When magnesium manganese oxide (Mg3MnO5) in C2/m, No. 12 is calculated with HSE, the conventional cell volume (Z = 4) is 357.1 Å³.
We ran GFN1-xTB (tight binding) on the Nb-Pb compound Nb8Pb in I4/mmm, No. 139 and found that its volume of the unit cell is 349.9 Å³, its number of formula units Z is 2 and its volume per atom is 19.44 Å³.
We ran PET-MAD-S 1.6 (machine-learned potential) on Ca3NF3 in Pm-3m, No. 221 and found that its conventional cell volume is 110.0 Å³ and its number of formula units Z is 1.
When the Co-Pt-Cu compound Co5Pt2Cu in P3m1, No. 156 is calculated with LDA, the cell volume V (8 atoms) is 93.33 Å³.
When strontium calcium iridium oxide (Sr5CaIr4O18) in Pc, No. 7 is calculated with r²SCAN, the unit cell volume is 796.9 Å³ and the number of atoms in the cell is 56.
When copper magnesium tin sulfide (Cu2MgSnS4) in P-3m1, No. 164 is calculated with GGA-PBE, the unit cell volume is 186.6 Å³ and the number of atoms in the cell is 8.
We ran WC on Ba2SrMoO6 in Fm-3m and found that its cell volume (Z = 4) is 626.9 Å³.
We ran SevenNet-0 (machine-learned potential) on KAu in Fm-3m and found that its unit cell volume is 338.6 Å³ and its number of atoms in the cell is 8.